{"formula": "LaCoTeO6", "sg": "No. 182", "xc": "r2SCAN meta-GGA", "density [g/cm³]": 6.03, "energy above competing phases [meV/atom]": -60, "cohesive energy [eV/atom]": 5.13}
{"formula": "a-In14Ge9Sn6Se71", "xc": "r²SCAN+rVV10", "remark": "a learned potential made the glass", "density [g/cm³]": 4.853, "Young's modulus [GPa]": 20.876, "mean coordination": 2.903, "mean bond length [Å]": 2.556, "formation energy [eV/atom]": -0.281}
{"formula": "Cu2ZnGeS3Te", "sg": "No. 1", "case": "under 4 GPa pressure", "xc": "DFT (PBEsol)", "remark": "doubtful: the gap is so narrow that the bands may be crossed or inverted", "calculated smallest direct gap [eV]": 0.124}
{"formula": "SbO(PO4)", "sg": "No. 15", "case": "electron transport", "xc": "r²SCAN with spin–orbit coupling", "highest power factor over relaxation time (300 K) [×10¹⁰ W/(m K² s)]": 3.3, "highest power factor over relaxation time (600 K) [×10¹⁰ W/(m K² s)]": 8.9, "highest power factor over relaxation time (900 K) [×10¹⁰ W/(m K² s)]": 16}
{"formula": "MgCd2S3", "sg": "No. 36", "case": "temp. 300 K", "xc": "r2SCAN meta-GGA", "lattice thermal conductivity (a) [W/(m K)]": 6.0, "lattice thermal conductivity (b) [W/(m K)]": 6.7, "lattice thermal conductivity (c) [W/(m K)]": 7.4}
{"formula": "tetragonal TaP(103) on cubic In2O3(110)", "xc": "r²SCAN+rVV10", "remark": "this method failed a lab check: work of separation", "work of separation [J/m²]": 1.49}
{"formula": "M'-YTaO4", "sg": "P2/c", "case": "Ti on Ta's site", "xc": "r²SCAN with HSE06 band edges", "remark": "further charges may be stable", "emission width at 300 K (electron capture at charge 0) [eV]": 0.65}
{"formula": "Cs2RbCu2Br6", "sg": "No. 2", "xc": "r²SCAN+U+rVV10", "energy above hull [meV/atom]": 48, "density [g/cm³]": 4.02}